Calculated properties

Calculations on GaAlN2 (P3m1) with HSE06 (remark: doubtful: it includes the strain energy of another functional's geometry) yield a total energy with respect to the P-4m2 structure of -10.24 meV per atom.
Calculations on MgCdSe₂ (No. 160) with HSE06 (remark: doubtful: it includes the strain energy of another functional's geometry) yield a total energy with respect to the P-4m2 structure of 2.16 meV per atom.